DFT results

According to HISS, Sn2Au [Fm-3m] has a volume of the unit cell (12 atoms) of 301.5 Å³.

According to DFT (PBEsol), TaPb2FeO6 [Fm-3m] (remark: not the ground state) has a conventional cell volume (40 atoms) of 510.5 Å³.